DFT results

Calculations on a film of ZrTe$_{3}$(001) (P2$_{1}$/m) on InSe(0001) (P6$_{3}$/mmc) with r2SCAN+rVV10 (remark: this method failed a lab check: work of separation) yield a work of separation of 0.25 J/m².
Calculations on the (010) surface of PdIn2 (space group Fddd) (4.9 Å film) with PBEsol yield a surface energy of 0.95 J/m2.
Calculations on amorphous B$_{12}$C$_{8}$Fe$_{68}$Ni$_{12}$ with r2SCAN (remark: a learned potential made the glass) yield a harmonic heat capacity (500 K) of 0.499 J/(g K) and a harmonic heat capacity (600 K) of 0.507 J/(g K).
Calculations on Ra$_{3}$CdSi$_{2}$O$_{8}$ (space group P$\bar{3}$m1) with HSE06 yield a calculated band gap of 4.97 eV.
With r2SCAN, we obtain for Li$_{7}$AmO$_{6}$ (space group R3) a site moments (Am) of 3.97 μB.
Calculations on C$_{14}$H$_{23}$NOSi (space group P$\bar{1}$) with r2SCAN+rVV10 yield an elastic constant (C24) of -1.5 GPa, an elastic constant (C25) of -0.3 GPa, an elastic constant (C26) of -1.2 GPa, an elastic constant (C34) of -0.5 GPa, an elastic constant (C35) of 3.1 GPa and an elastic constant (C36) of 2.0 GPa.
Calculations on O on P's site in Ca3Al2P4 (space group C2/c) (site 8f at 0.16 0.09 0.94) with r2SCAN with HSE06 band edges (remark: further charges may be stable) yield a zero phonon line (hole capture at charge -1) of 1.69 eV, a relaxation energy (hole capture at charge -1) of 0.60 eV, a mean phonon energy (hole capture at charge -1) of 38 meV, a lower bound on the Huang Rhys factor (hole capture at charge -1) of 15.8, a classical barrier to nonradiative capture (hole capture at charge -1) of 0.50 eV and an emission peak if radiative (hole capture at charge -1) of 1.09 eV.
Calculations on antisite magnesium on the calcium sublattice in Ca$_{2}$MgAs$_{2}$ (space group Cmc2$_{1}$) (4a (0, 0.03, 0), allowed μ$_{i}$ giving the lowest defect ΔH$_{f}$) with r2SCAN+rVV10 with HSE06 band edges yield a formation energy with Fermi level in mid gap of 0.73 eV.
With r2SCAN+rVV10, we obtain for Cu(111) on MoO3(100) (molybdite structure) a spacing of 1.62 Å.
With PBEsol, we obtain for V$_{8}$CrFe$_{3}$ (space group C2/m) a lowest optical phonon at the zone centre (negative if imaginary) of 137.9 cm⁻¹.
Calculations on cadmium substituting for zinc in La$_{3}$Pt$_{4}$Zn$_{4}$ (space group C2/m) (1/12 substitution) with r2SCAN yield a lattice constant a of 8.612 Å, a lattice constant b of 14.50 Å, a lattice constant c of 4.145 Å, a mean distance from the doped site to its 10 nearest neighbours of 3.004 Å and a change in volume per atom of 1.093 %.
With r2SCAN, we obtain for Pt$_{8}$Ge (space group I4/mmm) a nearest neighbours (Pt–Pt) of 2.72 Å and a nearest neighbours (Pt–Ge) of 2.75 Å.
Calculations on C$_{10}$H$_{6}$Cl$_{6}$N$_{2}$Zn (space group P$\bar{4}$b2) with r2SCAN+rVV10 yield an electrons per atom (filled shells, H 1s) of 0.7, a band centre from the valence band top (filled shells, H 1s) of -5.77 eV, an electrons per atom (filled shells, Cl 3p) of 5.3 and a band centre from the valence band top (filled shells, Cl 3p) of -2.16 eV.
With r2SCAN+rVV10, we obtain for Rb2AsBr5 (space group I4mm, No. 107) a quadrupole coupling size (As) of 57.3 MHz and a highest NQR line (As) of 28.7 MHz.
With r2SCAN+U, we obtain for CaFe2(PO4)2 (space group C2/c) an electrons per atom (filled shells, Fe 3d) of 6.2, a band centre from the valence band top (filled shells, Fe 3d) of -3.36 eV, an electrons per atom (filled shells, P 3p) of 1.0, a band centre from the valence band top (filled shells, P 3p) of -6.61 eV, an electrons per atom (filled shells, O 2p) of 5.1 and a band centre from the valence band top (filled shells, O 2p) of -4.40 eV.
Calculations on pseudocubic Si$_{3}$P$_{4}$ (space group P$\bar{4}$3m) with PBEsol yield a shear modulus (Hill average) of 56.33 GPa, a Young's modulus (Hill average) of 134.9 GPa, an elastic constant C11 of 128.4 GPa, an elastic constant C12 of 47.20 GPa and an elastic constant C44 of 70.13 GPa.